PET-MAD-S 1.6 (machine-learned potential) run on rhombohedral Ta2W5 in R-3m finished: unit cell volume (hexagonal axes) = 345.5 Å³, number of formula units Z = 3
PET-MAD-S 1.6 (machine-learned potential) run on cubic OsGe in P213 finished: volume of the unit cell (8 atoms) = 118.6 Å³
LAK run on Hf2Ti2VN5 in R-3m finished: volume of the unit cell (hexagonal axes, 30 atoms) = 312.6 Å³
r2SCAN run on tetragonal MnFeB2 in I41md finished: unit cell volume = 131.7 Å³, number of atoms in the cell = 16
HSE06 run on Sr2HgGe in I4/mmm finished: cell volume = 241.1 Å³, number of formula units Z = 2, volume per atom = 30.14 Å³
PET-OMat-S (machine-learned potential) run on orthorhombic TiMo2TaSi4 in Pmm2 finished: unit-cell volume (8 atoms) = 121.7 Å³
r2SCAN+rVV10 run on scheelite-type sodium perrhenate finished: volume of the conventional unit cell (24 atoms) = 319.4 Å³
r2SCAN+D4 run on BiSbSe2S in P-6m2 finished: conventional cell volume = 295.5 Å³, number of formula units Z = 2, volume per atom = 29.55 Å³
PET-OMAD-S (machine-learned potential) run on metacinnabar (mercury sulfide) finished: unit-cell volume = 202.6 Å³, number of formula units Z = 4
r2SCAN run on monoclinic potassium hexachloroniobate(IV) in P21/c finished: unit cell volume = 512.1 Å³, number of formula units Z = 2
r2SCAN+D4 run on Li3Ag14IBr18 in Cm finished: volume of the unit cell = 2049 Å³, number of atoms in the cell = 72, volume per atom = 28.46 Å³
PET-OMat-S (machine-learned potential) run on rhombohedral ordered LiCl0.5Br0.5 in R-3m finished: unit-cell volume (hexagonal axes) = 227.4 Å³, number of atoms in the cell = 12
PET-OMAD-S (machine-learned potential) run on hexagonal SrCu2Al3 in P6/mmm finished: cell volume (Z = 1) = 105.8 Å³
LDA run on rhombohedral CdSbP in R3m finished: unit cell volume (hexagonal axes, Z = 3) = 201.6 Å³
r2SCAN run on tetragonal NiPd6Hg5 in P4/nmm finished: volume of the unit cell = 400.8 Å³, number of formula units Z = 2
PET-OMat-S (machine-learned potential) run on orthorhombic barium molybdate in Cmcm finished: unit cell volume (24 atoms) = 479.4 Å³